Calculated properties

[r2SCAN] BaMn₂O₆Sr [P6̄m2], FM ordering: cell volume per atom = 13.1 A^3/atom
[r2SCAN] GeLaRu [P4/nmm]: cell volume per atom = 22.2 A^3/atom